crystal & symmetry & case & method & high-frequency dielectric constant used as input to AMSET \\
\hline
Te8S & C2 & temperature: 300, bands: hse06, carriers: holes, doping: 19 & perturbation theory (r2SCAN) & 25.8 \\